Simulation summary

We ran r2SCAN on SrCaPt2Ga2 in P-3m1 and found that its avg. Bader charge (Sr) is 1.41 e, its avg. Bader charge (Ca) is 1.41 e, its avg. Bader charge (Pt) is -1.55 e and its avg. Bader charge (Ga) is 0.14 e.